Calculated properties

monoclinic Pb<sub>2</sub>S<sub>2</sub>SeZn (C2) by DFT (PBEsol) (remark: doubtful) -> b lattice parameter 4.504 Å